{"compound": "Mg2Zn5S5Se2", "space_group": "R3m", "method": "r²SCAN", "mass per unit volume [g/cm^3]": 3.862, "mean nearest-neighbor separation [Å]": 2.365, "lattice parameter along the a axis [Å]": 3.918, "cell parameter along the c axis [Å]": 67.30, "mean distance between the magnesium site and the 4 closest atoms [Å]": 2.437}
{"compound": "strontium copper cadmium arsenide Sr3Cu2Cd2As4", "space_group": "P-3m1", "system": "neutral V_Cu, under copper-rich conditions", "method": "r²SCAN", "formation energy without structural relaxation [eV]": 0.14}
{"compound": "lanthanum nickel telluride La4NiTe3", "space_group": "Cmmm", "method": "r2SCAN+rVV10", "density of states at the Fermi level [per eV per atom]": 0.68}
{"compound": "gallium aluminum arsenide GaAl3As4", "space_group": "P-43m", "method": "GW (G₀W₀@r2SCAN)", "calculated min. direct gap [eV]": 2.041, "experimental value": "Ga0.25Al0.75As (alloy, F-43m): smallest direct gap = 2.42 eV (300 K, Schottky barrier photoresponse)"}
{"compound": "C6H4PbS2", "space_group": "P2_1/c", "method": "r2SCAN+rVV10 shifted to the HSE06 gap", "static index of refraction (electronic only)": 2.37, "ε_inf": 5.62, "RI at 589 nm": 2.63, "Δn (long-wavelength limit)": 0.354, "Δn(589 nm)": 0.463, "direct absorption onset at α = 1 μm⁻¹ [eV]": 2.20}
{"compound": "AgCdAlTe3", "space_group": "Cm", "method": "PBEsol", "lowest zone-centre optic mode frequency (negative when imaginary) [cm^-1]": 29.07}
{"compound": "intermetallic Sr2AgSn3", "space_group": "Pmm2", "method": "r²SCAN", "Drude plasma energy ħΩ_p [eV]": 2.86, "Fermi velocity vF (rms) [×10⁵ m/s]": 5.41, "product of resistivity and mean free path [×10⁻¹⁶ Ω m²]": 34.6, "minimum plasma energy ħω_p [eV]": 2.13, "largest intraband plasma frequency [eV]": 3.27, "electrical resistivity times electron mean free path (ρ·λ) for transport along the best axis [×10⁻¹⁶ Ω m²]": 28.0}
{"compound": "Ba3SeS2", "space_group": "Immm", "system": "positive charge carriers (holes)", "method": "r2SCAN with spin–orbit coupling", "thermoelectric power at 300 K and a carrier density of 1e+18 cm⁻³ [uV/K]": 595, "thermoelectric power at 300 K and a carrier density of 1e+19 cm⁻³ [uV/K]": 399, "thermoelectric power at 300 K and a carrier density of 1e+20 cm⁻³ [uV/K]": 224, "thermoelectric power at 300 K and a carrier density of 1e+21 cm⁻³ [uV/K]": 97}
{"compound": "Sr3SnSe4", "space_group": "Pmm2", "system": "holes", "method": "HSE06 with spin–orbit coupling", "peak thermoelectric power factor per relaxation time at 300 K [×10¹⁰ W/(m K² s)]": 4.6, "peak thermoelectric power factor per relaxation time at 600 K [×10¹⁰ W/(m K² s)]": 12, "peak thermoelectric power factor per relaxation time at 900 K [×10¹⁰ W/(m K² s)]": 21}
{"compound": "SrHgF6", "space_group": "R-3m", "method": "r²SCAN", "Hg 5d orbital occupancy per atom": 9.3, "occupied Hg 5d band centre relative to the VBM [eV]": -5.61, "F 2p orbital occupancy per atom": 5.6, "occupied F 2p band centre relative to the VBM [eV]": -2.06}
{"compound": "zinc tin selenide Zn2SnSe4", "space_group": "P-42m", "method": "r2SCAN+rVV10", "density-of-states mass of conduction electrons [mₑ]": 0.18, "effective conduction band density of states (300 K) [cm^-3]": 1.8e+18, "energy distance from the lowest conduction band to the next [eV]": 1.84, "mh [mₑ]": 0.65, "effective hole mass for density of states calculations [mₑ]": 0.72, "VB effective density of states at 300 K [cm^-3]": 1.5e+19}
{"compound": "LiAg2Ge", "space_group": "Fm-3m", "method": "r²SCAN", "second-order elastic constant C11 [GPa]": 85.9, "second-order elastic constant C12 [GPa]": 71.0, "second-order elastic constant C44 [GPa]": 52.0}
{"compound": "intermetallic Au7Ag2In2", "space_group": "C2/m", "method": "TM", "electronic density of states near the Fermi level (within about 0.4 eV) [states/eV per atom]": 0.307}
{"compound": "Ruddlesden-Popper Sr3Cr2O7", "system": "double counting: following, bands: pbesol, kelvin: 600", "method": "PBEsol+DMFT at 600 K, paramagnetic", "energy gap from paramagnetic DMFT [eV]": 0.0, "m*/m_DFT from DMFT": 3.35, "Sommerfeld constant per formula unit calculated within DMFT [mJ/(mol K²)]": 105.3, "local magnetic moment at long times in dynamical mean-field theory [μB]": 1.77, "instantaneous local moment (DFT+DMFT) [μB]": 2.3}
{"compound": "ZnNi3(P2O7)2", "space_group": "P2_1/c", "method": "r2SCAN+U", "cell volume per atom [A^3/atom]": 10.4}
{"compound": "PrTaO4 (praseodymium orthotantalate)", "space_group": "P2_1/c", "system": "T = 300 K", "method": "r²SCAN", "phononic part of the thermal conductivity for heat flow along the crystallographic a axis [W/mK]": 1.8, "b-axis lattice thermal conductivity [W/mK]": 2.9, "κ_lat (c axis) [W/mK]": 4.2}
{"compound": "barium platinum titanium oxide Ba4PtTi3O12", "space_group": "P3m1", "method": "r2SCAN shifted to the HSE06 gap", "refractive index at 589 nm (E ⊥ c)": 2.33, "nc(589 nm)": 2.40}
{"compound": "intermetallic CrAu8", "space_group": "I4/mmm", "method": "r²SCAN", "ρλ along the worst axis [×10⁻¹⁶ Ω m²]": 13.3, "spin polarization P of the electric current [%]": -7}
{"compound": "C5H10Cl2O2", "space_group": "Cc", "method": "r2SCAN+rVV10", "Cl 3p orbital occupancy per atom": 5.2, "occupied Cl 3p band centre relative to the VBM [eV]": -1.64}
{"compound": "Co3Ir", "space_group": "P-6m2", "method": "r²SCAN", "local magnetic moment on Ir [μB]": 0.50}
{"compound": "NaNS2O4F2", "space_group": "P2_1/c", "method": "r²SCAN", "mean Bader charge on sodium atoms [e]": 0.91, "mean Bader charge on nitrogen atoms [e]": -1.77, "mean Bader charge on sulfur atoms [e]": 3.92, "mean Bader charge on oxygen atoms [e]": -1.39, "mean Bader charge on fluorine atoms [e]": -0.72}
{"compound": "copper gold tantalum telluride Cu3Au3Ta2Te8", "space_group": "R3m", "system": "temperature: 300", "method": "r²SCAN", "LTC in the direction of easiest heat flow at 300 K from the phonon Boltzmann equation at the r2SCAN level [W/mK]": 1.84, "isotope-pure κph at T = 300 K, averaged over directions (BTE, r2SCAN) [W/mK]": 1.81, "τ_4ph⁻¹/τ_tot⁻¹ for heat-carrying modes (r2SCAN-BTE, T = 300 K) [%]": 10.4, "Λ at κ_cum/κL = 0.5 (r2SCAN phonon BTE, 300 K) [nm]": 96.1, "lattice thermal conductivity κa at 300 K from r2SCAN BTE calculations [W/mK]": 1.79, "b-axis lattice thermal conductivity at 300 K from the Boltzmann transport equation with r2SCAN [W/mK]": 1.79}
{"compound": "BaGa2SiSe6", "space_group": "P1", "method": "r²SCAN", "r2SCAN-calculated ε_inf": 6.05}
{"compound": "scandium gallium nitride ScGa3N4", "space_group": "Cm", "system": "H_i, under the most favorable growth conditions for the defect", "method": "r2SCAN with HSE06 band edges", "midgap formation energy [eV]": 0.83}